DFT results

## Ba₂CeNbN₄ in P4mm
DFT-r2SCAN results
remark: the magnetic order is undecided
total magnetic moment: 0.00 μB per formula unit

## RbY₂InSe₄ in P2/m
r2SCAN+rVV10 results
net moment per formula unit: 0.00 μB